{"formula": "P in place of Si at the interface of NiSi2(111) on Si(111), type A", "case": "1.95×10¹⁴ per cm²", "xc": "HSE", "remark": "a lone dopant may differ; an idealized interface; the same calculation in r2SCAN failed its lab check", "Schottky barrier height for electrons [eV]": 0.05, "hole Schottky barrier height [eV]": 1.10}
{"formula": "YCu2/AlGaSb2(110)", "xc": "r²SCAN with HSE06 band edges", "remark": "this method failed its lab check", "n-type barrier height [eV]": 0.33, "p-type barrier height [eV]": 0.52}